Simulation summary

compound	space group	case	functional	remark	result
IrI2F2	Cmmm	-	r2SCAN+rVV10	-	volume per atom 20.0 A^3/atom
Ba2LuPO6	Fm-3m	+1.6% biaxial strain in the (001) plane, other dimensions held	HSE06	-	min. optical phonon freq. at Γ (imag. as negative) 129.1 cm^-1
LaO4Sb	C2/c	-	r2SCAN	-	calculated largest energy gap near the Fermi level 3.111 eV; calculated highest occupied to lowest unoccupied eigenvalue gap 3.111 eV
As3Co2Ta	P63/mmc	-	r2SCAN+rVV10	-	magnetic moment 0.00 μB/atom
Cl6Hg2Pb	P-1	-	r2SCAN+rVV10	-	hole DOS effective mass 3.4 m_e; effective density of states in the valence band at room temperature 1.6e+20 per cm³; energy offset between the first and second valence bands 0.49 eV
Rh6PdPt	Cmmm	-	r2SCAN	-	volume per atom 14.0 A^3/atom
AgCl3F3SnTl	P1	-	PBEsol	-	calculated VBM–CBM gap 2.53 eV
AgScSn	P-62m	-	r2SCAN	-	⟨ε2^inter⟩ (800–2500 nm) 25
CoSn(10-10) on top of AlInP2(001) [zincblende (100)]	-	-	r2SCAN+rVV10 with HSE06 band edges	this method failed a lab check: a barrier's change between two metals on one substrate	n-type Schottky barrier 1.26 eV; p-type Schottky barrier 0.93 eV
HoB4	P4/mbm	-	r2SCAN + SOC	The undoped crystal's own electrons and holes change the coefficient by 10 μV/K or more up to 10²¹ per cm³ at 300 K, up to 10²¹ at 600 K and up to 10²¹ at 900 K, and the second set's often at heavier doping and lower temperature too. Those values hang on the overlap, and on giving electrons and holes the same relaxation time. r2SCAN can close a real gap	conductivity-to-relaxation-time ratio (undoped, a direction, 300 K) 170 ×10¹⁸ per Ω m s; conductivity-to-relaxation-time ratio (undoped, a direction, 600 K) 170 ×10¹⁸ per Ω m s; conductivity-to-relaxation-time ratio (undoped, a direction, 900 K) 170 ×10¹⁸ per Ω m s; intrinsic electrical conductivity in the c direction divided by the relaxation time at room temperature 370 ×10¹⁸ per Ω m s; intrinsic electrical conductivity in the c direction divided by the relaxation time at 600 K 370 ×10¹⁸ per Ω m s; intrinsic electrical conductivity in the c direction divided by the relaxation time at 900 K 390 ×10¹⁸ per Ω m s
ordered In0.2Al0.8N	I-4	interstitial H	r2SCAN	-	relaxation volume Ω_rel of an interstitial hydrogen atom 6.4 Å3; change in total magnetic moment of the cell on adding one H atom 0.93 μB
Nb2Pd9Zr	I4/mmm	-	r2SCAN	-	reflectance at a wavelength of 450 nm 59 %; reflectance at a wavelength of 550 nm 54 %; reflectance at a wavelength of 633 nm 54 %; reflectance at a wavelength of 650 nm 54 %
Nb14WPd	Cmmm	-	r2SCAN	-	DOS at EF 0.94 per eV per atom
CrO8P2Ti	P1	-	r2SCAN+U	-	bulk modulus B 136 GPa
alpha-Ge	-	complex of substitutional B and substitutional Ga	HSE06	shallow levels aren't counted	q (only stable state) -2 e
Sr2CuGaO3S	P4/nmm	(100) surface, 7.7 Å film	r2SCAN+D4	doubtful: it includes the strain energy of another functional's geometry	specific surface energy 1.09 J/m²